Calculated properties

a hexagonal gallium nitride (0001)A/cubic ceria (111) heterostructure was studied in r2SCAN+rVV10 with HSE06 band edges, where its ΔE_v (GaN relative to CeO2) equals 0.71 eV and its ΔE_c (GaN relative to CeO2) equals 0.43 eV.
Within r2SCAN+U+rVV10, CsLiFe2Br8 [C2/m] is found to have a hull distance of 37 meV/atom and a D_calc of 3.71 g cm⁻³.
Within r2SCAN, Ca2Pt3Al intermetallic [R-3m] is found to have a real relative permittivity (n² − k²) at 633 nm of -9.7 and an ε_2 at 633 nm of 20.
Within r2SCAN, Nb3S2 (niobium sulfide) [I4/mmm] is found to have a median phonon energy weighted by contribution to the resistivity at 77 K of 18 meV.